First-principles data

With r2SCAN, we obtain for tetragonal Ca2Pt4ZnSi3 (P-4m2) an unscreened Drude plasma energy of 4.66 eV, a minimum unscreened plasma energy over polarizations of 3.52 eV, a −ε1/ε2 at 633 nm of 0.73, an αs (opaque sample) of 36 %, a luminous transmittance of a 10 nm thick film of 37 % and an interband ε2 averaged over 800–2500 nm of 39.
Calculations on cubic YCu2Al (Fm-3m) with r2SCAN yield an unscreened Drude plasma energy of 4.98 eV, a ħω of the lowest plasmon of 13.90 eV, a −ε1/ε2 at 633 nm of 0.06, an αs (opaque sample) of 44 %, a luminous transmittance of a 10 nm thick film of 31 % and an interband ε2 averaged over 800–2500 nm of 24.
Calculations on tetragonal HfPd6Au (P4/mmm) with r2SCAN yield an unscreened Drude plasma energy of 4.70 eV, a minimum unscreened plasma energy over polarizations of 4.30 eV, a ħω of the lowest plasmon of 9.03 eV, an αs (opaque sample) of 40 %, a luminous transmittance of a 10 nm thick film of 17 % and a spectral extent of optical hyperbolicity of 0.00 eV.
With r2SCAN, we obtain for Ni2Sb3Te (Pm) an unscreened Drude plasma energy of 4.33 eV, a minimum unscreened plasma energy over polarizations of 3.99 eV, a ħω of the lowest plasmon of 17.28 eV, an αs (opaque sample) of 41 %, a luminous transmittance of a 10 nm thick film of 15 % and a spectral extent of optical hyperbolicity of 0.00 eV.
Calculations on orthorhombic AgZn14Ga (Amm2) with r2SCAN yield an unscreened Drude plasma energy of 7.87 eV, a minimum unscreened plasma energy over polarizations of 7.24 eV, a ħω of the lowest plasmon of 12.01 eV, a −ε1/ε2 at 633 nm of 0.65, an αs (opaque sample) of 21 % and a luminous transmittance of a 10 nm thick film of 8 %.
Calculations on monoclinic Y6AsSe5 (C2/m) with r2SCAN yield an unscreened Drude plasma energy of 4.47 eV, a minimum unscreened plasma energy over polarizations of 4.07 eV, a ħω of the lowest plasmon of 2.34 eV, a width of the transparent region above the plasmon frequency of 0.00 eV, a −ε1/ε2 at 633 nm of 1.7 and an αs (opaque sample) of 37 %.
With r2SCAN, we obtain for trigonal ScPt3Zn2 (P-3m1) an unscreened Drude plasma energy of 5.52 eV, a minimum unscreened plasma energy over polarizations of 4.78 eV, a ħω of the lowest plasmon of 12.57 eV, a −ε1/ε2 at 633 nm of 0.76, an αs (opaque sample) of 34 % and a luminous transmittance of a 10 nm thick film of 39 %.
With r²SCAN+rVV10, we obtain for monoclinic VTcSe4 (Cm) an unscreened Drude plasma energy of 1.14 eV, a minimum unscreened plasma energy over polarizations of 0.56 eV, a ħω of the lowest plasmon of 7.40 eV, an αs (opaque sample) of 60 %, a luminous transmittance of a 10 nm thick film of 34 % and a spectral extent of optical hyperbolicity of 0.00 eV.